* trigonal GeLiO6Re [P312]: r2SCAN cell volume V 99.99 Å³, number of atoms in the cell 9, volume per atom 11.11 Å³
* BeZn3S4 [P-43m]: r2SCAN unit cell volume 145.5 Å³, number of formula units Z 1
* monoclinic Ir2Se3Sn [P21]: r2SCAN cell volume 230.0 Å³, number of atoms in the cell 12, volume per atom 19.17 Å³
* willemite-II silicon nitride: PBEsol cell volume (28 atoms) 269.3 Å³
* BaSr2CaZr2Ti2O12 [R3m]: rigid-ion Morse (force field) cell volume (hexagonal axes) 794.5 Å³, number of atoms in the cell 60
* BaCaPd4P4 [I4/mmm]: PET-OMAD-S (machine-learned potential) unit cell volume 351.9 Å³, number of formula units Z 2, volume per atom 17.60 Å³
* orthorhombic lanthanum rhodate [Pnma]: LDA unit cell volume 238.8 Å³, number of formula units Z 4, volume per atom 11.94 Å³
* rhombohedral AsCuGeS [R3m]: HSE06 volume of the unit cell (hexagonal axes, Z = 3) 244.0 Å³
* cubic aluminum fluoride: PBE volume of the unit cell 48.87 Å³, number of formula units Z 1
* orthorhombic B2ScTa [Pmn21]: PBEsol cell volume 94.83 Å³, number of formula units Z 2, volume per atom 11.85 Å³
* orthorhombic Ca2PtSi [Cmcm]: r2SCAN unit cell volume 349.8 Å³, number of atoms in the cell 16, volume per atom 21.86 Å³
* orthorhombic Bi4S3Te3 [Pmn21]: r²SCAN+D3(BJ) volume of the unit cell 627.4 Å³, number of atoms in the cell 20, volume per atom 31.37 Å³
* monoclinic Cd3Te4Zn [Pm]: HISS volume of the unit cell 265.1 Å³, number of formula units Z 1, volume per atom 33.14 Å³
* tetragonal GaN2Sc [P4/mmm]: PBE unit cell volume 43.34 Å³, number of formula units Z 1
* tetragonal Ba2F2Ni2OS2 [I4/mmm]: PET-OMat-S (machine-learned potential) unit cell volume 324.7 Å³, number of atoms in the cell 18, volume per atom 18.04 Å³
* wolframite-type magnesium tungstate: r2SCAN cell volume V 131.1 Å³, number of atoms in the cell 12
* monoclinic Cu2Li2MoO4 [C2/m]: r2SCAN unit cell volume 178.6 Å³, number of atoms in the cell 18
* hexagonal boron phosphide [P63/mmc]: rev-vdW-DF2 unit cell volume 68.99 Å³, number of formula units Z 2
* hexagonal La2Si4Th [P6/mmm]: r²SCAN+rVV10 unit cell volume (7 atoms) 172.0 Å³
* monoclinic AlAsGa3N3 [Pm]: HSE06 cell volume V (Z = 1) 108.1 Å³
* Ga3Al2P5 [Cm]: PBE+D3(BJ) unit cell volume 410.3 Å³, number of formula units Z 2
* triclinic CsHg2Rb [P-1]: HSE06 cell volume V 395.7 Å³, number of formula units Z 2
* rhombohedral AlHf2N [R-3m]: r2SCAN cell volume (hexagonal axes) 187.2 Å³, number of formula units Z 3, volume per atom 15.60 Å³
* orthorhombic lanthanum(III) telluride [Fddd]: r²SCAN+rVV10 cell volume V 3275 Å³, number of atoms in the cell 80
* tetragonal Fe2Mn2NiZn [P4/nmm]: r2SCAN volume of the conventional unit cell (12 atoms) 150.4 Å³
* Sr(OH)Cl [P63mc]: HSE06+D3 cell volume V (Z = 2) 143.4 Å³
* trigonal B18Cl32Co3N18Ni4V9 [P3m1]: r²SCAN+rVV10 unit-cell volume (84 atoms) 1393 Å³
* trigonal S6SnW2 [P3m1]: LDA volume of the conventional unit cell 162.9 Å³, number of formula units Z 1
* monoclinic As3Cd2PSn2 [C2]: r²SCAN+rVV10 volume of the unit cell 435.7 Å³, number of formula units Z 2
* tetragonal LiRhSn4 [I4/mcm]: PBE unit-cell volume 516.5 Å³, number of atoms in the cell 24
* HfIr5Al4 [P4/mmm]: HISS cell volume V (Z = 1) 139.1 Å³, volume per atom 13.91 Å³
* In3GaN4 [Pm]: PBE unit cell volume 119.6 Å³, number of formula units Z 1